| Compound | Symmetry | Method | Remark | Result |
|---|---|---|---|---|
| KCuH3 | Pm-3m | PBEsol | - | volume of the conventional unit cell (5 atoms) 49.37 Å³; volume per atom 9.873 Å³ |
| Y6Pd2LiAg3 | I4mm | HSE06 | - | unit cell volume 561.3 Å³; number of formula units Z 2 |
| TaSeI | C2/m | vdW-DF-cx | - | volume of the conventional unit cell 301.2 Å³; number of atoms in the cell 12 |
| Li4Be2As2S | P-3m1 | HSE06+D3 | - | unit-cell volume (9 atoms) 124.5 Å³ |
| RbYbSe2 | R-3m | r2SCAN | - | unit cell volume (hexagonal axes) 363.8 Å³; number of formula units Z 3 |
| S (sulfur) | P3_121 | PBE | doubtful | cell volume V 96.95 Å³; number of atoms in the cell 3 |
| KMgAl2P3 | P63mc | HSE06 | - | conventional cell volume 315.3 Å³; number of formula units Z 2; volume per atom 22.52 Å³ |
| CuAlW2O8 | P2 | LDA | - | cell volume (12 atoms) 120.6 Å³ |
| Mg2BC2 | I4/mmm | PET-OMat-S (machine-learned potential) | - | volume of the unit cell (Z = 2) 117.2 Å³ |
| Ba4Rh3C5 | C2/m | r2SCAN | - | unit cell volume 512.2 Å³; number of formula units Z 2 |
| LiCl·H2O | Amm2 | r2SCAN | - | cell volume 127.8 Å³; number of atoms in the cell 10; volume per atom 12.78 Å³ |
| Sr3Pd4Sn7 | C2/m | r2SCAN | - | cell volume (28 atoms) 673.4 Å³ |